Computed values

According to r2SCAN+rVV10, Na₂Sc₂NpSe₆ (C2/m, monoclinic) has a unit cell volume (22 atoms) of 560.3 Å³ and a volume per atom of 25.47 Å³. At the r2SCAN+rVV10 level, BiInSe3 (P21/m) shows a unit cell volume of 278.6 Å³ and a number of atoms in the cell of 10. According to MACE-MPA-0 (machine-learned potential), ordered SnSe₀.₅Te₀.₅ (P4/mmm, tetragonal) has a unit cell volume of 121.0 Å³, a number of atoms in the cell of 4 and a volume per atom of 30.25 Å³. According to PET-OMat-S (machine-learned potential), L21 MnNi₂Si has a unit cell volume (Z = 4) of 183.4 Å³ and a volume per atom of 11.46 Å³.